## GaPO2S2 (P1)
r²SCAN results
energy above hull: 83 meV/atom
cohesive energy: 4.31 eV/atom
density: 2.83 g/cm³

## PmRbTe2 (R-3m)
r²SCAN+rVV10 results
remark: 4f levels left out
energy above hull: 0.0 meV/atom
density: 5.25 g/cm³
formation energy with spin-orbit coupling: -1.658 eV/atom